With MS-B86bl, we obtain for Ca2YCu3 [P4/mmm] (on the lattice of Ca2YZn3) a density of states within about 0.2 eV of the Fermi energy of 0.765 states/eV per atom. Calculations on ZnO$_{2}$ [Pa-3] (+2% uniaxial strain along [110]) with DD-PBE0 yield a strong optical absorption onset E$_{onset}$ at 10 μm⁻¹ of 5.294 eV, a reflectivity at 589 nm of 8.405 %, a real refractive index (589 nm) of 1.817, an extinction coefficient at 589 nm of 0.000, a real refractive index (193 nm) of 1.996 and an extinction coefficient at 193 nm of 0.273. With r2SCAN meta-GGA, we obtain for MnB [I4$_{1}$/amd] a Mn 3d electron count per atom (filled states) of 5.8, a band center ε_3d − E$_{F}$ of occupied Mn states of -2.52 eV, a B 2p electron count per atom (filled states) of 2.7 and a band center ε_2p − E$_{F}$ of occupied B states of -5.09 eV. With r²SCAN+U, we obtain for Ni$_{2}$SiO$_{4}$ [Pnma] (at 600 K) a lattice thermal conductivity along the a axis of 4.2 W/m-K, a lattice thermal conductivity along the b axis of 6.3 W/m-K and a κ$_{L}$,c of 7.5 W/m-K. Calculations on F on O's site next to Si on Hf's site in HfZrO4 [Pc] (an ordered alloy) with HSE06 hybrid DFT (remark: shallow levels aren't counted) yield an upper limit of the stable charge-state range of 1 e. With optB86b-vdW, we obtain for TiHf3B4 [Pmm2] a formation energy per atom of -0.76 eV atom⁻¹. With HSE06 hybrid DFT, we obtain for As on S's site in Ga5As3S3 [Pmm2] (site 2h at 0.5 0.34 0.27) (remark: further charges may be stable) a (-1/0) acceptor level above the valence band of 0.43 eV and a (-1/0) acceptor level below the conduction band of 1.28 eV. With HSE06 hybrid DFT, we obtain for KMnPuCl$_{6}$ [P-31c] a largest sphere-integrated Pu moment magnitude of 4.71 μB and a largest sphere-integrated Mn moment magnitude of 4.50 μB.